{"compound": "orthorhombic TiMoB2", "space_group": "Amm2, No. 38", "method": "DFT (r2SCAN)", "width of the hyperbolic region [eV]": 0.00, "avg. Im ε_inter for λ from 800 to 2500 nm": 44}
{"compound": "trigonal Nb4Sn2CN", "space_group": "P-3m1, No. 164", "method": "DFT (r2SCAN)", "width of the hyperbolic region [eV]": 0.00, "avg. Im ε_inter for λ from 800 to 2500 nm": 38}
{"compound": "orthorhombic Mg2PdPt5", "space_group": "Pbam, No. 55", "method": "DFT (r2SCAN)", "width of the hyperbolic region [eV]": 0.00, "avg. Im ε_inter for λ from 800 to 2500 nm": 37}
{"compound": "tetragonal Y2Rh5Zn2Ga", "space_group": "P4/mbm, No. 127", "method": "DFT (r2SCAN)", "width of the hyperbolic region [eV]": 0.00, "avg. Im ε_inter for λ from 800 to 2500 nm": 32}
{"compound": "tetragonal BaAg6As2", "space_group": "P4/mmm, No. 123", "method": "DFT (r2SCAN)", "width of the hyperbolic region [eV]": 0.00, "avg. Im ε_inter for λ from 800 to 2500 nm": 20}
{"compound": "tetragonal La2Pd4AuSi3", "space_group": "P-4m2, No. 115", "method": "DFT (r2SCAN)", "width of the hyperbolic region [eV]": 0.00, "avg. Im ε_inter for λ from 800 to 2500 nm": 35}
{"compound": "orthorhombic Mg6Ag2Zn", "space_group": "Immm, No. 71", "method": "DFT (r2SCAN)", "width of the hyperbolic region [eV]": 0.00, "avg. Im ε_inter for λ from 800 to 2500 nm": 74}
{"compound": "trigonal Sr6RhPt", "space_group": "P-31c, No. 163", "method": "DFT (r2SCAN)", "width of the hyperbolic region [eV]": 0.00, "avg. Im ε_inter for λ from 800 to 2500 nm": 27}
{"compound": "orthorhombic Ca2Ag5Zn", "space_group": "Cmcm, No. 63", "method": "DFT (r2SCAN)", "width of the hyperbolic region [eV]": 0.00, "avg. Im ε_inter for λ from 800 to 2500 nm": 48}
{"compound": "monoclinic Mg8IrGa2", "space_group": "C2/m, No. 12", "method": "DFT (r2SCAN)", "width of the hyperbolic region [eV]": 0.00, "avg. Im ε_inter for λ from 800 to 2500 nm": 36}
{"compound": "tetragonal Y2AgZn7", "space_group": "P-4m2, No. 115", "method": "DFT (r2SCAN)", "width of the hyperbolic region [eV]": 0.00, "avg. Im ε_inter for λ from 800 to 2500 nm": 34}
{"compound": "monoclinic Ba2Au2In", "space_group": "C2/c, No. 15", "method": "DFT (r2SCAN)", "width of the hyperbolic region [eV]": 0.00, "avg. Im ε_inter for λ from 800 to 2500 nm": 37}